Calculated properties

| formula | symmetry | functional | result |
|---|---|---|---|
| ordered Nb3Mo0.75W0.25 | I4/mmm, No. 139 | GGA-PBEsol | cell volume V 538.8 Å³; number of atoms in the cell 32 |
| Ba3SiBr2 | Immm, No. 71 | GGA-PBEsol | cell volume V (12 atoms) 443.8 Å³; volume per atom 36.98 Å³ |
| ZrRu3B | Pm-3m, No. 221 | MS1 | cell volume V 68.79 Å³; number of formula units Z 1 |
| CsNpPuO6 | C2/m | r²SCAN | cell volume V 684.7 Å³; number of atoms in the cell 36 |
| KYbSiS4 | P2_1, No. 4 | r2SCAN+D3 | cell volume V 333.8 Å³; number of formula units Z 2 |
| Mg3HgSe4 | P-43m | r²SCAN | cell volume V 216.3 Å³; number of formula units Z 1 |
| HgAl2Te4 | I-4 | HSEsol | cell volume V 441.7 Å³; number of atoms in the cell 14 |
| TiCrCSi | R3m, No. 160 | PET-OMat-S (machine-learned potential) | cell volume V (hexagonal axes) 143.3 Å³; number of formula units Z 3 |
| Sc2SnTe4 | C2/m | r²SCAN | cell volume V 449.4 Å³; number of formula units Z 2 |
| Ho6Ni16Si7 | Fm-3m | r²SCAN | cell volume V (Z = 4) 1574 Å³; volume per atom 13.57 Å³ |
| K2ScH5 | P4/mmm, No. 123 | r²SCAN | cell volume V 155.6 Å³; number of atoms in the cell 8 |
| CoO2 (cobalt dioxide) | P-3c1, No. 165 | r2SCAN+U+rVV10 | cell volume V (42 atoms) 432.2 Å³ |
| ScHf5Nb2Mn11 | Pm | r²SCAN | cell volume V 310.8 Å³; number of atoms in the cell 19; volume per atom 16.36 Å³ |
| BaZrSe2 | P6_3/mmc, No. 194 | MS1 | cell volume V (8 atoms) 211.1 Å³; volume per atom 26.39 Å³ |
| YAl2 (yttrium dialuminide) | Fd-3m, No. 227 | r²SCAN | cell volume V 483.8 Å³; number of formula units Z 8 |
| KAgF4 (potassium tetrafluoroargentate(III)) | I4/mcm, No. 140 | GGA-PBEsol | cell volume V 398.0 Å³; number of atoms in the cell 24 |